With HSE06, we obtain for aluminum replacing germanium at the interface between NiGe(212) and Ge(001) (1.55×10¹⁴ cm⁻²) (remark: a coarse k-mesh; an idealized interface; the same calculation in r2SCAN failed its lab check) an electron barrier change due to interface doping, Φ_Bn(doped) − Φ_Bn(clean) of 0.03 eV.